Computed values

Y$_{3}$Sc$_{2}$GaN$_{6}$ in Cm, substitutional phosphorus on the nitrogen site (next to 2 Ga, 3 Sc and 1 Y), 1 of 18 replaced by r2SCAN → ΔE$_{sub}$ 0.50 eV